DFT results

Task: estimate the WC result for Ca1 S1 Se1 Sn1 [No. 119].
Answer: cell volume (16 atoms) 393.1 Å³

Task: estimate the PET-OMat-S (machine-learned potential) result for Co2HfSi2 [I4/mmm].
Answer: cell volume 133.6 Å³, number of atoms in the cell 10 and volume per atom 13.36 Å³

Q: What does PET-OMAD-S (machine-learned potential) give for Mg1 Nb2 O5 [No. 63]?
A: The cell volume is 441.8 Å³ and the number of atoms in the cell is 32.

Task: estimate the r²SCAN result for P1 Si1 V1 [No. 12].
Answer: cell volume (Z = 4) 147.0 Å³ and volume per atom 12.25 Å³